crystal & functional & remark & mass per unit volume [g/cm3] & Young's modulus [GPa] & average cation coordination number & mean bond length [Å] & energy of formation from the elements [eV/atom] \\
\hline
amorphous Hf17.3Si6.4Ta4.5Nb3.8O68.1 & r2SCAN+rVV10 & a learned potential made the glass & 7.121 & 110.997 & 5.601 & 1.997 & -3.341 \\